Computed values

GaInSbAs3 (P3m1, no. 156); GGA-PBE; volume of the conventional unit cell 172.3 Å³; number of formula units Z 1
Zn2Se3O8 (C2/c); r2SCAN meta-GGA; volume of the conventional unit cell 759.2 Å³; number of formula units Z 4